Computed values

crystal & symmetry & functional & result \\
\hline
Sn2GeSiO8 & Cmm2 & GGA-PBEsol & volume of the unit cell 248.0 Å³; number of formula units Z 2 \\
monoclinic Sr$_4$SbAsBr$_2$ & P2$_1$/m & GGA-PBEsol & volume of the unit cell 542.4 Å³; number of atoms in the cell 16 \\
ThFeNi4 & F-43m & r²SCAN & volume of the unit cell (Z = 4) 336.7 Å³; volume per atom 14.03 Å³ \\
orthorhombic WMoO$_6$ (tungsten molybdenum oxide) & Pmn2$_1$ & r2SCAN+rVV10 & volume of the unit cell 196.6 Å³; number of formula units Z 2 \\
CaCu3Fe2Sb2O12 & Pn-3 & r2SCAN+U & volume of the unit cell 423.6 Å³; number of formula units Z 2 \\
tetragonal TlAlTe$_2$ (thallium aluminum telluride) & I4/mcm & r2SCAN+rVV10 & volume of the unit cell (16 atoms) 495.4 Å³ \\
rhombohedral Mg$_3$PN & R$\bar{3}$c & r²SCAN & volume of the unit cell (hexagonal axes) 431.7 Å³; number of atoms in the cell 30 \\
monoclinic Al$_5$GaP$_2$Sb$_4$ & Cm & GGA-PBEsol & volume of the unit cell (Z = 2) 623.4 Å³ \\
rhombohedral Co-Cu-Sn compound Co$_3$Cu$_3$Sn$_2$ & R$\bar{3}$m & MACE-MPA-0 (machine-learned potential) & volume of the unit cell (hexagonal axes, Z = 3) 322.9 Å³ \\
triclinic YNbO$_4$ (yttrium niobium oxide) & P$\bar{1}$ & GGA-PBEsol & volume of the unit cell (Z = 4) 292.3 Å³ \\
Ca2LaYGa2O8 & Pmc21 & r²SCAN & volume of the unit cell 347.8 Å³; number of formula units Z 2 \\
triclinic VNiC (vanadium nickel carbide) & P$\bar{1}$ & r²SCAN & volume of the unit cell (78 atoms) 744.1 Å³ \\